Simulation summary

CuBe3AlO5 (space group P3m1, trigonal)
functional: r2SCAN, at 300 K with vibrations
r2SCAN volume at 300 K including vibrational effects: 8.10 A^3/atom